First-principles data

1. Ga$_{3}$B$_{2}$P$_{5}$ (R3m), Zn at the Ga position ($\mathrm{Zn_{Ga}}$) (site 3 of 3), 1 in 9: HSE06 (remark: doubtful) calculated largest energy gap near the Fermi level 1.059 eV, total spin moment per cell 0.000 Bohr magnetons, highest spin magnetic moment among all atomic sites 0.000 Bohr magnetons
2. ZrCuSi(100) surface (Pnma), half a plane of Zr termination above half a plane of Zr and Cu: r²SCAN surface relaxation Δz of the outer Zr atoms (relative to the slab center, outward positive) -0.14 Å
3. NaCl-type LiI(100) deposited on cubic ScNiBi(100), lattice match 3: r2SCAN+rVV10 with HSE06 band edges E$_{v}$(LiI) - E$_{v}$(ScNiBi) -3.53 eV, E$_{c}$(LiI) - E$_{c}$(ScNiBi) 1.23 eV
4. PtTe5 (C2/m): r2SCAN+rVV10 density of states at the Fermi energy including spin-orbit interaction 0.34 per eV per atom